Calculated properties

At the HSE06 level, Sr6GeN2Se [Pmn21, no. 31] shows a unit cell volume of 535.0 Å³ and a number of atoms in the cell of 20.
According to r²SCAN, BeC4O4 [I-4] has a volume of the unit cell (18 atoms) of 191.5 Å³.
According to optB86b-vdW, InGaTe2 [P-6m2, no. 187] has a conventional cell volume of 266.3 Å³ and a number of atoms in the cell of 8.
According to r2SCAN+rVV10, RbBiS2 [R-3m, no. 166] has a unit cell volume (hexagonal axes, 12 atoms) of 340.1 Å³.
At the r²SCAN level, AgBiS2 [P3121] shows a unit cell volume of 279.5 Å³ and a number of formula units Z of 3.
At the r²SCAN level, Zr8Ti2Sb7 [P-31m, no. 162] shows a volume of the conventional unit cell (17 atoms) of 369.4 Å³.
According to HSE06, GaP2 [Pa-3] has a unit cell volume (Z = 4) of 213.2 Å³.
At the HSE06 level, La2PtCuZn4 [Amm2, no. 38] shows a unit-cell volume (16 atoms) of 319.2 Å³ and a volume per atom of 19.95 Å³.
According to r²SCAN, NaSrMg [P3m1, no. 156] has a volume of the unit cell of 437.2 Å³, a number of atoms in the cell of 12 and a volume per atom of 36.43 Å³.
At the r2SCAN+rVV10 level, MgMn3Te4 [P-4m2, no. 115] shows a volume of the conventional unit cell of 251.9 Å³ and a number of formula units Z of 1.
According to GGA-PBEsol, Y2S [P63mc, no. 186] has a volume of the conventional unit cell of 150.4 Å³, a number of atoms in the cell of 6 and a volume per atom of 25.07 Å³.
According to r²SCAN, TiSiO4 [Cmmm, no. 65] has a cell volume V of 109.1 Å³ and a number of atoms in the cell of 12.
At the LDA level, MoTaS4 [Pmmn, no. 59] shows a cell volume V (Z = 2) of 209.4 Å³ and a volume per atom of 17.45 Å³.
According to r²SCAN, La2Ti4Pd3Rh [Amm2] has a cell volume of 411.6 Å³, a number of atoms in the cell of 20 and a volume per atom of 20.58 Å³.
According to r²SCAN, Cd3ZnS4 [P-43m, no. 215] has a conventional cell volume of 190.4 Å³ and a number of formula units Z of 1.
According to r²SCAN, ZnGeAsP [Cc, no. 9] has a unit cell volume (Z = 4) of 338.6 Å³ and a volume per atom of 21.16 Å³.
According to r²SCAN, CaPtN [P42/mmc] has a unit cell volume of 100.8 Å³ and a number of formula units Z of 2.
At the rev-vdW-DF2 level, BS [P63/mmc, no. 194] shows a unit cell volume (8 atoms) of 110.0 Å³.
According to PET-OMat-S (machine-learned potential), niggliite (PtSn) has a conventional cell volume of 83.20 Å³, a number of formula units Z of 2 and a volume per atom of 20.80 Å³.
At the GGA-PBEsol level, ErPS4 [I41/amd, no. 141] shows a cell volume of 544.4 Å³ and a number of atoms in the cell of 24.
At the r2SCAN+rVV10 level, K4Li2MgSiAs4 [I-42m, no. 121] shows a conventional cell volume (24 atoms) of 579.1 Å³ and a volume per atom of 24.13 Å³.
According to r²SCAN, half-Heusler TiPdSn [F-43m] has a unit cell volume of 235.6 Å³ and a number of atoms in the cell of 12.
According to GGA-PBEsol, Mn3Pd3AsP2 [P-6, no. 174] has a cell volume of 125.4 Å³ and a number of atoms in the cell of 9.
According to PBE+D3(BJ), 1T-PtSe2 has a unit-cell volume of 59.35 Å³ and a number of formula units Z of 1.